Tl2AgTeO6 (R3) / r2SCAN / formation energy -0.8 eV atom⁻¹